Within r2SCAN meta-GGA, Ba10 O24 P6 S1 in P3̄ is found to have a heat capacity at 50 K and constant volume of 226 J/(mol K), a heat capacity at 100 K and constant volume of 430 J/(mol K), a heat capacity at 200 K and constant volume of 627 J/(mol K), a heat capacity at 298 K and constant volume of 746 J/(mol K), a heat capacity at 600 K and constant volume of 914 J/(mol K) and a heat capacity at 1000 K and constant volume of 980 J/(mol K).
O4 Sm1 V1 in I4₁/a was studied in r2SCAN meta-GGA, where its heat capacity at 50 K and constant volume equals 16.8 J/(mol K), its heat capacity at 100 K and constant volume equals 48.6 J/(mol K), its heat capacity at 200 K and constant volume equals 89.4 J/(mol K), its heat capacity at 298 K and constant volume equals 111.0 J/(mol K), its heat capacity at 600 K and constant volume equals 136.8 J/(mol K) and its heat capacity at 1000 K and constant volume equals 144.6 J/(mol K).